K3Y2InSe6 [C2/m, No. 12] by r²SCAN+rVV10 → volume 28.1 Å³ per atom
PbCm2Si2S8 [Cc, No. 9] by r2SCAN meta-GGA → other spins edge below the valence band top 0.05 eV, other spins edge above the conduction band bottom 0.05 eV
a-O60Sc40, C_i center, arithmetic mean over sites by r2SCAN meta-GGA (remark: the same calculation in HSE06 failed its lab check; a learned potential made the glass) → transition level above valence band (-2/-4) 3.27 eV, transition level above valence band (+2/-1) 2.70 eV, transition level above valence band (+2/-2) 2.76 eV
C24H10F10Hg [P-1, No. 2] by HSE06 hybrid DFT → theoretical least direct gap 4.22 eV, theoretical band gap with spin-orbit coupling 4.16 eV, theoretical least direct gap with spin-orbit coupling 4.20 eV
Sc2PdGe2 [C2/m, No. 12] by r2SCAN meta-GGA → states at the Fermi level 0.49 per eV per atom
alpha-TiPt, uniaxial strain ∥ [001]: +4.5% by HSE12s+SOC → density of states within about 0.2 eV of the Fermi level 0.701 states/eV per atom, mean Fermi velocity 4.110 10⁵ m/s, energy relative to the unstrained cell 24.80 meV/atom, uniaxial stress, positive in tension 10.97 GPa
Sr3Pb(CO3)4 [R32, No. 155] by r2SCAN meta-GGA → distance to the next valence band 0.25 eV
Mg2CdSeS2 [Cmc21, No. 36], temperature: 300 K by r²SCAN+rVV10 → lattice thermal conductivity 6.5 W/(m K), isotopically pure lattice thermal conductivity 6.6 W/(m K), lattice thermal conductivity in 100 nm grains 3.2 W/(m K), lattice thermal diffusivity 4.2 mm²/s, isochoric heat capacity 1.54 MJ/(m³ K), heat capacity weighted anharmonic linewidth percent of frequency 1.2
PuRuGaH2 [Cmcm, No. 63] by r2SCAN meta-GGA → resistivity times mean free path along worst axis 114 ×10⁻¹⁶ Ω m²
beta-magnesium sulphate, mobile electrons by r²SCAN + SOC → Seebeck coefficient at 600 K (doping 1e+18 per cm³) -497 μV/K, Seebeck coefficient at 600 K (doping 1e+19 per cm³) -301 μV/K, Seebeck coefficient at 600 K (doping 1e+20 per cm³) -126 μV/K
Sr2H3B5O11 [C2, No. 5] by r2SCAN meta-GGA → field gradient Vzz (Sr) -3.97 ×10²¹ V/m², field gradient's asymmetry (Sr) 0.42, quadrupole coupling size (Sr) 29.3 MHz, highest NQR line (Sr) 4.81 MHz
Ta4Nb [I4/m] by PBEsol + SOC → superconducting gap 1.5 meV, gap spread 22 %, London penetration depth 37 nm, coherence length 38 nm, Sommerfeld coefficient with phonon enhancement 32 mJ/(K² mol of formula units), states of both spins at Fermi level 1.34 per eV per atom